First-principles data

With r2SCAN+rVV10, we obtain for Sn2OF2(010) surface (C2/m) (terminated by Sn over 2 F, from the bulk band edges) a surface EA of 3.02 eV.

Calculations on the (10-1) face of lanthanum scandium aluminum sulfide La2ScAlS6 (P21/c) (terminated by S over S and S, from the bulk band edges) with DFT-HSE06 yield a surface EA of 3.48 eV.

Calculations on beta-MoSi2(10-10) surface (terminated by a half layer of Mo over 2 Si, from the bulk band edges) with DFT-HSE06 yield a surface EA of 3.24 eV.

With DFT-r2SCAN, we obtain for Ba3(CO3)Cl4(001) surface (Pnma) (terminated by Cl over Ba, from the bulk band edges) a surface EA of 0.50 eV.

Calculations on the (10-1) surface of NaCaMn2(HPO4)2(PO4) (C2/c) (ending in O (out of MnPO2) over O, MnPO (out of MnPO2) and O, from the bulk band edges) with r2SCAN+U yield a surface EA of 2.04 eV.

With DFT-r2SCAN, we obtain for the (001) face of niobium nitride NbN (I41md) (terminated by N over Nb, from the bulk band edges) a surface EA of 4.79 eV.

Calculations on the (001) surface of YScN2 (P4/mmm) (ending in YN over ScN, from the bulk band edges) with DFT-r2SCAN yield a surface EA of 2.25 eV.

With DFT-r2SCAN, we obtain for the (110) face of beryllium cadmium oxide BeCdO2 (I-42d) (4.9 Å film) a surface EA of 3.63 eV.

Calculations on the (001) surface of InNbO4 (P2/c) (ending in O over O and InNb, from the bulk band edges) with DFT-HSE06 yield a surface EA of 3.30 eV.

With r2SCAN+U, we obtain for the (100) face of cobalt niobium oxide CoNbO4 (C2/m) (terminated by O over Nb, from the bulk band edges) a surface EA of 7.62 eV.

With r2SCAN+D3(BJ), we obtain for a 2D form of NaTaOCl4 (C2/m) (1 layer) a surface EA of 4.93 eV.

With r2SCAN+D3(BJ), we obtain for the (100) face of barium zinc titanium selenide BaZnTiSe4 (P4/nbm) (12.2 Å film) a surface EA of 4.09 eV.

With DFT-r2SCAN, we obtain for the (100) surface of Sr2WO5 (C2/c) (ending in Sr over 2 O, from the bulk band edges) a surface EA of 0.82 eV.

Calculations on ZnNiP4O12(100) surface (C2/c) (terminated by O over O and O, from the bulk band edges) with DFT-HSE06 yield a surface EA of 3.73 eV.

Calculations on Gd2GeO5(210) surface (Pnma) (terminated by 3 O over 2 O, from the bulk band edges) with DFT-r2SCAN yield a surface EA of 2.29 eV.

With DFT (LDA), we obtain for the (110) face of magnesium beryllium selenide MgBeSe2 (I-42d) (4.0 Å film) a surface EA of 3.19 eV.

With DFT-HSE06, we obtain for the (001) face of lanthanum yttrium oxide LaY15O24 (C2) (terminated by YO2 over O, from the bulk band edges) a surface EA of 0.27 eV.

Calculations on the (110) face of gallium aluminum phosphide GaAl3P4 (P-43m) (terminated by Al2P2 over GaAlP2, from the bulk band edges) with DFT-r2SCAN yield a surface EA of 3.88 eV.

With DFT-HSE06, we obtain for the (100) face of corderoite (Hg3S2Cl2) (terminated by Hg over 2 S, from the bulk band edges) a surface EA of 3.70 eV.

Calculations on MgCdGe2P4(101) surface (I-4) (terminated by a half layer of P over Cd, from the bulk band edges) with DFT-HSE06 yield a surface EA of 3.07 eV.

Calculations on the (100) face of magnesium zinc sulfide MgZnS2 (Pmc21) (terminated by MgS over ZnS, from the bulk band edges) with DFT-r2SCAN yield a surface EA of 2.86 eV.

With TM, we obtain for the (110) face of potassium arsenide KAs2 (C2/m) (13.7 Å film) a surface EA of 3.17 eV.

Calculations on the (110) surface of Cs2Hg3Ge2S8 (P-1) (8.0 Å film) with DFT (LDA) yield a surface EA of 3.77 eV.

With DFT-r2SCAN, we obtain for SrSi(AsO4)2(001) surface (C2/m) (terminated by a half layer of Sr over O, from the bulk band edges) a surface EA of 0.54 eV.

Calculations on the (10-11) face of gallium aluminum oxide GaAl7O12 (R-3) (terminated by 4 O over GaAl3, from the bulk band edges) with DFT-r2SCAN yield a surface EA of 0.91 eV.

With DFT-r2SCAN, we obtain for In4AlN2As3(11-20) surface (R3m) (7.8 Å film) a surface EA of 4.52 eV.

With DFT-HSE06, we obtain for the (001) face of rhodium molybdenum oxide Rh2MoO6 (P42/mnm) (13.5 Å film) (remark: doubtful) a surface EA of 3.70 eV.

With DFT-r2SCAN, we obtain for the (11-23) face of calcium zirconium oxide Ca2Zr7O16 (R-3) (terminated by 5 O over 3 O, from the bulk band edges) a surface EA of 2.42 eV.

With DFT-r2SCAN, we obtain for the (010) surface of MgNb2S4 (Pnnm) (ending in half a plane of Mg over 2 S, from the bulk band edges) a surface EA of 1.75 eV.

With r2SCAN+rVV10, we obtain for the (101) surface of BiS2 (P21) (ending in S over Bi, from the bulk band edges) a surface EA of 4.28 eV.

With DFT-HSE06, we obtain for C14H28CoN2O12(101) surface (P-1) (terminated by H (out of 3 H) over H (out of C2H), O (out of C2O), H3O2 (out of H5NO2) and HO, from the bulk band edges) a surface EA of 3.55 eV.

Calculations on the (10-10) surface of Ba3MgTa2O9 (P-3m1) (ending in half a plane of BaMgO over 2 O, from the bulk band edges) with DFT-r2SCAN yield a surface EA of 1.05 eV.